First-principles data

| formula | symmetry | system | theory | remark | result |
|---|---|---|---|---|---|
| orthorhombic sodium thallium oxide Na3TlO2 | Pnma | - | r2SCAN | - | rms atomic displacement of sodium per Cartesian direction at 0 K 0.066 Å; rms atomic displacement of thallium per Cartesian direction at 0 K 0.035 Å; rms atomic displacement of oxygen per Cartesian direction at 0 K 0.064 Å |
| orthorhombic intermetallic TaCo2Pd | Pmmn | - | PBEsol+DMFT | - | maximum dynamically screened moment of a d shell in the paramagnetic state 0.380 μB; largest instantaneous d-shell magnetic moment 1.492 μB; quasiparticle mass enhancement 1/Z 1.585 |
| tetragonal intermetallic Y2PdAu | P4/mmm | - | r2SCAN | - | E_f -0.89 eV per atom |
| Fd-3m LaRh2(110) on Fm-3m CeO2(110) | - | - | r²SCAN+rVV10 | this method failed a lab check: work of separation | work of separation 2.32 J/m^2 |
| CuGa3As2Te2 | P-4m2 | - | HSE06 | - | HSE06 lattice thermal conductivity in the a direction at 300 K from the phonon BTE 13.80 W/(m·K); lattice contribution to the thermal conductivity along b at 300 K (Boltzmann transport, HSE06 hybrid functional) 13.80 W/(m·K); BTE-predicted c-direction phonon thermal conductivity κ_ph at 300 K in HSE06 7.44 W/(m·K); phonon mean free path at 50% cumulative lattice thermal conductivity at 300 K (BTE, HSE06) 90.2 nm; HSE06-BTE average κ_lat at 300 K with no isotope scattering 11.97 W/(m·K); fraction of the scattering of heat-carrying phonons arising from four-phonon (4ph) processes in an HSE06 Boltzmann transport calculation at 300 K 12.7 % |
| orthorhombic intermetallic Zr5Bi | Cmmm | - | r2SCAN | - | volume per atom 23.3 Å3/atom |
| orthorhombic zinc indium chromium sulfide ZnInCrS4 | Imma | for T = 300 K | r2SCAN | - | phonon thermal conductivity along the a axis 9.1 W/(m·K); κ_ph ∥ b 7.4 W/(m·K); κ_lat (c axis) 8.0 W/(m·K) |
| monoclinic H1 La1 O3 Se1 | P2_1/m | lattice fixed to that of LaSeO3F | PBEsol | - | lowest zone-center optical phonon frequency (negative if imaginary) 37.99 1/cm |
| orthorhombic Ba3 Cr2 O9 Sb1 | Ama2 | - | HSE06 | - | largest absolute integrated magnetization in any Cr atomic sphere 2.12 μB; largest absolute integrated magnetization in any O atomic sphere 0.17 μB |
| (001)-oriented orthorhombic yttrium aluminum silicide Y2AlSi2 surface | Immm | Y-terminated, with AlSi2 beneath | r2SCAN | - | direction-averaged surface stress (tensile positive) 1.7 N/m |
| Cu2Ag | Cmcm | - | MACE-MPA-0 (machine-learned potential) | - | volume per atom 14.2 Å3/atom |
| triclinic ordered Hf0.75Zr0.25O2 | P-1 | N-on-O substitution, Wyckoff 2i, at 0.05 0.48 0.62 in direct coordinates | r²SCAN with HSE06 band edges | further charges may be stable | zero-phonon line energy E_ZPL for capture of an electron by the defect with charge 0 4.02 eV; relaxation energy for electron capture in charge state 0 1.24 eV; average vibrational quantum for electron capture by a centre of charge 0 54 meV; Huang–Rhys factor (lower bound) for electron capture in the 0 charge state 23.1; emission peak energy for radiative electron capture in charge state 0 2.78 eV |
| rhombohedral ordered PdIn0.25Ga0.75 | R3 | - | r2SCAN | - | interband contribution to ε_2 at 0.5 eV 44; interband contribution to ε_2 at 0.75 eV 42; interband contribution to ε_2 at 1 eV 23; interband contribution to ε_2 at 1.25 eV 20; interband contribution to ε_2 at 1.5 eV 21; interband contribution to ε_2 at 2 eV 29 |
| orthorhombic sodium silver arsenide Na2AgAs | Cmcm | - | DSH | - | computed bandgap 1.38 eV |
| monoclinic K1 S4 Si1 Yb1 | P2_1 | - | r2SCAN | - | square root of the a-axis mean-square displacement of K at 298 K 0.186 Å; root-mean-square displacement of potassium atoms along b at 298 K 0.185 Å; rms vibrational amplitude of potassium in the c direction at 298 K 0.134 Å; square root of the a-axis mean-square displacement of Yb at 298 K 0.093 Å; root-mean-square displacement of ytterbium atoms along b at 298 K 0.106 Å; rms vibrational amplitude of ytterbium in the c direction at 298 K 0.112 Å |
| RbIO3(11-20)/AcOBr(001) | - | - | r²SCAN+rVV10 with HSE06 band edges | - | valence band step from AcOBr to RbIO3 -0.355 eV; conduction band step from AcOBr to RbIO3 -1.95 eV |
| rhombohedral lanthanum neodymium oxide LaNd3O6 | R-3 | - | r2SCAN | - | electron density-of-states effective mass 0.49 m_0; effective density of states in the conduction band at 300 K 8.7e+18 cm⁻³; energy difference between the first and second conduction bands 0.42 eV; hole effective mass m_p* 5.9 m_0; hole DOS effective mass 9.0 m_0; hole effective density of states (Nv) at 300 K 6.8e+20 cm⁻³ |
| tetragonal intermetallic Li8Mg | I4/mmm | - | phonons alone in r²SCAN, at 300 K | - | r2SCAN electron mean free path at 300 K, including any spin-orbit correction 10.1 nm; phonon contribution to the electrical resistivity at 300 K at the r2SCAN level, with any spin-orbit coupling (SOC) correction included 12.35 μΩ cm |
| orthorhombic Al1 Ba2 Sb1 Se5 | Cmc2_1 | vacant Se site, 4a position (0, 0.29, 0.01), optimal growth conditions for forming this defect | r²SCAN+rVV10 with HSE06 band edges | further charges may be stable | formation energy for E_F in the middle of the band gap 1.71 eV |
| Nb3SI3Cl4 | P3m1 | - | r²SCAN+rVV10 | - | electron density-of-states effective mass 7.5 m_0; effective density of states in the conduction band at 300 K 5.1e+20 cm⁻³; energy difference between the first and second conduction bands 0.70 eV; hole effective mass m_p* 6.1 m_0; hole DOS effective mass 16 m_0; hole effective density of states (Nv) at 300 K 1.6e+21 cm⁻³ |
| chalcopyrite AgAlTe2 | - | temperature: 300, grain: 20, mass of: Ag, mass: 63.5 | Boltzmann equation in r²SCAN, with Ag's mass set to 63.5 | - | relative coherence contribution to the lattice thermal conductivity at 300 K (BTE, r2SCAN, one element's mass changed) 4.00 %; 4-phonon to total scattering rate ratio τ_4ph⁻¹/τ_tot⁻¹ for heat-carrying modes with one element's mass rescaled (phonon BTE, r2SCAN, 300 K) 27.0 %; phonon mean free path at 50% cumulative lattice thermal conductivity at 300 K (BTE, r2SCAN, one element's mass changed) 62.1 nm; a-axis lattice thermal conductivity κ_lat at 300 K with mass substitution on one element (r2SCAN, phonon BTE) 2.46 W/(m·K); b-direction κ_ph at 300 K from the Peierls–Boltzmann equation at the r²SCAN level, with one element assigned a different atomic mass 2.46 W/(m·K); κ_ph ∥ c (300 K, phonon BTE, DFT-r2SCAN, modified mass for one element) 2.18 W/(m·K) |
| triclinic As2 S1 Te2 | P-1 | - | r²SCAN+rVV10 | - | As–S nearest-neighbor distance 2.25 Å; As–Te nearest-neighbor distance 2.63 Å |
| trigonal intermetallic ScPd3Ga2 | P-3m1 | - | r2SCAN | - | lightness (L*) 72; a* 1; CIE b* 7; chroma in the CIE L*a*b* colour space 7 |
| K5LiSbAs | R3m | - | optB86b-vdW | - | volume per atom 34.5 Å3/atom |